First-principles data

formula & space group & theory & remark & result \\
\hline
orthorhombic calcium thioaluminate (CaAl2S4) & #66 & r²SCAN+D3(BJ)-ATM & - & cell volume V 604.9 Å³; number of atoms in the cell 28; volume per atom 21.60 Å³ \\
monoclinic La6BiSb3Te2 & #12 & r²SCAN+rVV10 & - & cell volume V 833.3 Å³; number of formula units Z 2; volume per atom 34.72 Å³ \\
monoclinic Li2CaThTe4 & #10 & r2SCAN meta-GGA & - & cell volume V 244.2 Å³; number of atoms in the cell 8 \\
tetragonal Sr2AlSbO6 & #87 & r2SCAN meta-GGA & - & cell volume V 234.7 Å³; number of atoms in the cell 20; volume per atom 11.73 Å³ \\
cubic double perovskite Ba2ScOsO6 & - & r2SCAN meta-GGA & - & cell volume V 542.8 Å³; number of formula units Z 4; volume per atom 13.57 Å³ \\
rhombohedral Sc4Pd2AgIn & #166 & r2SCAN meta-GGA & - & cell volume V (hexagonal axes) 468.9 Å³; number of formula units Z 3; volume per atom 19.54 Å³ \\
trigonal CrTaAs2 & #164 & SevenNet-0 (machine-learned potential) & doubtful: it relaxed to a cell whose proportions differ from the given one's by over 8% & cell volume V 68.83 Å³; number of atoms in the cell 4 \\
orthorhombic TiVCu & #65 & r2SCAN meta-GGA & - & cell volume V 165.9 Å³; number of atoms in the cell 12 \\
monoclinic LaYFe2CGe2 & #8 & r2SCAN meta-GGA & - & cell volume V (14 atoms) 240.7 Å³ \\
hexagonal Zr6GeSb2 & #174 & GGA-PBEsol & - & cell volume V (Z = 1) 191.5 Å³ \\
Ba16OsW7O40 & Cm & r2SCAN meta-GGA & - & cell volume V 1961 Å³; number of formula units Z 2 \\
tetragonal trimolybdenum silicide (Mo3Si) & #121 & r2SCAN meta-GGA & - & cell volume V (32 atoms) 476.5 Å³; volume per atom 14.89 Å³ \\